Calculated properties

| compound | space group | method | VLT (10 nm film) [%] | hyperbolic spectral bandwidth Δ(ħω) [eV] | ⟨ε<sub>2</sub>^inter⟩ (800–2500 nm) |
|---|---|---|---|---|---|
| trigonal Ag<sub>2</sub>Cl<sub>9</sub>K<sub>3</sub>Pb | P-3m1, No. 164 | r2SCAN+rVV10 | 92 | 0.00 | 6.0 |
| tetragonal Ag<sub>8</sub>Ca | I4/mmm, No. 139 | DFT-r2SCAN | 46 | 0.00 | 32 |
| Y2PO | Pmmn | DFT-r2SCAN | 61 | 0.45 | 7.0 |
| orthorhombic CaS<sub>3</sub>Y<sub>2</sub> | Immm, No. 71 | DFT-r2SCAN | 87 | 0.00 | 10 |